[DFT-r2SCAN] Mg6ZnIn2 (#136): plasma frequency = 6.58 eV, Fermi-surface rms average of v_F = 9.48 ×10⁵ m/s, product of resistivity and mean free path = 11.5 ×10⁻¹⁶ Ω m², minimum plasma frequency = 6.50 eV, maximum plasma energy ħω_p = 6.73 eV, ρ_0λ along the best axis = 11.3 ×10⁻¹⁶ Ω m²